Simulation summary

YAsO$_3$ (space group No. 160) by SCAN -> unit cell volume (hexagonal axes, Z = 3) 259.1 Å³
Pb$_3$I$_5$Br (space group No. 2) by PBE -> volume of the conventional unit cell 1200 Å³, number of atoms in the cell 18, volume per atom 66.67 Å³